First-principles data

compound  space group  system  method  result
LuCr2Si2  I4/mmm  -  DFT-HSE06  lowest optical phonon at the zone centre (negative if imaginary) 138.1 cm⁻¹
Al<sub>3</sub>Ru<sub>4</sub>W  I4/mmm, no. 139  uniaxial strain ∥ [100]: -2.25%, transverse dimensions constant  MACE-MPA-0 (machine-learned potential)  lowest optical phonon at the zone centre (negative if imaginary) 122.7 cm⁻¹
MnCo2In  Fm-3m  -  DFT-PBEsol  lowest optical phonon at the zone centre (negative if imaginary) 202.5 cm⁻¹
ordered AlP<sub>0.8</sub>Sb<sub>0.2</sub>  R3m, no. 160  -  DFT-PBEsol  lowest optical phonon at the zone centre (negative if imaginary) 47.17 cm⁻¹; mean lattice thermal conductivity at 300 K 24.37 W/(m K); lattice thermal conductivity across the c axis at 300 K 32.40 W/(m K); mean lattice thermal conductivity at 300 K with a single isotope of each element 24.50 W/(m K)
Al<sub>5</sub>InN<sub>3</sub>P<sub>3</sub>  P3m1, no. 156  -  DFT-PBEsol  lowest optical phonon at the zone centre (negative if imaginary) 49.76 cm⁻¹
aluminium orthophosphate (AlPO<sub>4</sub>)  P2<sub>1</sub>, no. 4  -2.4% (001) biaxial strain  HISS  lowest optical phonon at the zone centre (negative if imaginary) 46.29 cm⁻¹
AgBS<sub>2</sub>  C2/c, no. 15  -2% (001) biaxial strain  rVV10  lowest optical phonon at the zone centre (negative if imaginary) 47.30 cm⁻¹
Mg2Zn3S4Te  R3m  +0.75% biaxial strain in the (0001) plane  DFT-r2SCAN  lowest optical phonon at the zone centre (negative if imaginary) 31.26 cm⁻¹
Ir<sub>3</sub>Zn  Pmmm, no. 47  -  DFT-PBEsol  lowest optical phonon at the zone centre (negative if imaginary) 120.9 cm⁻¹; electron-phonon coupling constant λ 0.354; electrons' mean free path at 300 K 6.173 nm
TaNi5  P-62m  -4.5% uniaxial strain along [0001]  DFT-r2SCAN  lowest optical phonon at the zone centre (negative if imaginary) 151.8 cm⁻¹
C<sub>4</sub>MoSi<sub>2</sub>Ti  P3m1, no. 156  at a pressure of 16 GPa  DFT-PBEsol  lowest optical phonon at the zone centre (negative if imaginary) 58.33 cm⁻¹
BrGaI<sub>2</sub>  C2/m, no. 12  at a pressure of 4.5 GPa  rVV10  lowest optical phonon at the zone centre (negative if imaginary) 23.27 cm⁻¹